Crystal, Symmetry, Theory, Remark, Result
MnRuO4, I41md, r2SCAN+U, -, energy above hull 8 meV/atom; density 6.06 g/cm³
UIBr6, C2/m, r2SCAN+rVV10, -, energy above hull 35 meV/atom; cohesive energy 3.08 eV/atom; density 4.46 g/cm³; formation energy with spin-orbit coupling -1.051 eV/atom
K2ZrI2Cl4, I4/mmm, r2SCAN+rVV10, -, energy above hull 34 meV/atom; cohesive energy 3.74 eV/atom; density 3.23 g/cm³; formation energy with spin-orbit coupling -1.960 eV/atom
AcSeF, P63/mmc, DFT (r2SCAN), -, energy above hull 0.0 meV/atom; cohesive energy 5.73 eV/atom; density 7.73 g/cm³; formation energy with spin-orbit coupling -3.418 eV/atom
HgZnS2, Cm, DFT (r2SCAN), -, energy above hull 29 meV/atom; cohesive energy 2.54 eV/atom; density 6.09 g/cm³; formation energy with spin-orbit coupling -0.590 eV/atom
tetragonal tungsten bronze Ba3TiTa4O15, P4/mbm, DFT (r2SCAN), -, energy above hull 9 meV/atom; cohesive energy 7.01 eV/atom; density 7.55 g/cm³; formation energy with spin-orbit coupling -3.298 eV/atom
K2CuSnCl5, Cmc21, r2SCAN+rVV10, -, energy above hull 48 meV/atom; cohesive energy 3.35 eV/atom; density 3.17 g/cm³; formation energy with spin-orbit coupling -1.564 eV/atom
Rb2InTiBr6, P21/c, r2SCAN+U+rVV10, -, energy above hull 27 meV/atom; density 3.97 g/cm³
Fr2CuMoCl6, Fm-3m, r2SCAN+U+rVV10, -, energy above hull 31 meV/atom; density 5.23 g/cm³; formation energy with spin-orbit coupling -1.570 eV/atom
RbUI2Br8, P-1, r2SCAN+rVV10, -, energy above hull 36 meV/atom; cohesive energy 2.87 eV/atom; density 4.55 g/cm³; formation energy with spin-orbit coupling -1.079 eV/atom
NaGeCl3, P21/c, r2SCAN+rVV10, -, energy above hull 28 meV/atom; cohesive energy 3.23 eV/atom; density 2.46 g/cm³
CdInSbTe, R3m, r2SCAN+rVV10, -, energy above hull 17 meV/atom; cohesive energy 2.66 eV/atom; density 5.70 g/cm³; formation energy with spin-orbit coupling -0.339 eV/atom
Ba2Bi2O2Se3, C2/m, r2SCAN+rVV10, -, energy above hull 0.0 meV/atom; cohesive energy 4.33 eV/atom; density 6.74 g/cm³; formation energy with spin-orbit coupling -1.667 eV/atom
Tl2CeTmSe4, P2/m, r2SCAN+rVV10, 4f levels left out, energy above hull 10 meV/atom; density 7.32 g/cm³; net moment without the 4f moments of Tm 1 μB per formula unit
Ag3PdCl7, Cm, r2SCAN+rVV10, -, energy above hull 60 meV/atom; cohesive energy 2.71 eV/atom; density 4.25 g/cm³
Sc(SO4)(OH), C2/c, DFT (r2SCAN), -, energy above hull 0.0 meV/atom; cohesive energy 5.14 eV/atom; density 2.78 g/cm³
NdH2I, R-3m, r2SCAN+rVV10, 4f levels left out, energy above hull 0.0 meV/atom; density 5.83 g/cm³; formation energy with spin-orbit coupling -1.063 eV/atom
C8H8N4O2S, Cc, r2SCAN+rVV10, -, energy above hull 304 meV/atom; cohesive energy 4.81 eV/atom; density 1.62 g/cm³
monoclinic erbium pentaphosphate, -, DFT (r2SCAN), 4f levels left out, energy above hull 0.0 meV/atom; density 3.57 g/cm³
NaLi2PS4, I-42m, DFT (r2SCAN), -, energy above hull 0.0 meV/atom; cohesive energy 3.52 eV/atom; density 2.04 g/cm³
MgCPH6Cl3, P1, r2SCAN+rVV10, -, energy above hull 0.0 meV/atom; cohesive energy 3.38 eV/atom; density 1.72 g/cm³
TaC2H6SeCl5, Cmc21, r2SCAN+rVV10, -, energy above hull 19 meV/atom; cohesive energy 3.91 eV/atom; density 3.05 g/cm³; formation energy with spin-orbit coupling -0.771 eV/atom
Tl2GeAs2S6, P-3, r2SCAN+rVV10, -, energy above hull 33 meV/atom; cohesive energy 3.36 eV/atom; density 5.23 g/cm³; formation energy with spin-orbit coupling -0.294 eV/atom
CsCaTaS4, P21/m, r2SCAN+rVV10, -, energy above hull 41 meV/atom; cohesive energy 5.03 eV/atom; density 3.86 g/cm³; formation energy with spin-orbit coupling -1.650 eV/atom
C10H28ClN5O11S, C2, r2SCAN+rVV10, -, energy above hull 177 meV/atom; cohesive energy 4.19 eV/atom; density 1.63 g/cm³
RbNp(SO4)2, P21/c, r2SCAN+U, -, energy above hull 0.0 meV/atom; density 4.93 g/cm³
C13H11FO4, P-1, r2SCAN+rVV10, -, energy above hull 239 meV/atom; cohesive energy 5.11 eV/atom; density 1.53 g/cm³
RbCaPS4, P21/m, r2SCAN+rVV10, -, energy above hull 0.0 meV/atom; cohesive energy 4.05 eV/atom; density 2.66 g/cm³
Rb2PuBr6, P21/c, r2SCAN+U, -, energy above hull 0.0 meV/atom; density 4.38 g/cm³
K5LiBr6, C2/m, r2SCAN+rVV10, -, energy above hull 34 meV/atom; cohesive energy 3.17 eV/atom; density 2.91 g/cm³
Rb3La3ZrTe8, R-3m, r2SCAN+rVV10, -, energy above hull 43 meV/atom; cohesive energy 4.31 eV/atom; density 4.77 g/cm³; formation energy with spin-orbit coupling -1.558 eV/atom
Sr2AcPaO6, P21/c, DFT (r2SCAN), -, energy above hull 21 meV/atom; cohesive energy 6.60 eV/atom; density 7.07 g/cm³; formation energy with spin-orbit coupling -3.554 eV/atom